Reported measurements

Task: give the experimental result for YbFe4P12 (Im-3, filled skutterudite, approximate, C/T diverges below about 8 K).
Answer: Sommerfeld coefficient 299 mJ/(mol K²)

Task: give the experimental result for PrTi2Al20.
Answer: Sommerfeld coefficient 100 mJ/(mol K²)

Q: What Sommerfeld coefficient has been measured for PrRu4As12 (Im-3, polycrystal, filled skutterudite)?
A: 95 mJ/(mol K²).

Task: give the experimental result for C (graphite, natural crystal, fit below 1.2 K).
Answer: Sommerfeld coefficient 0.0138 mJ/(mol K²)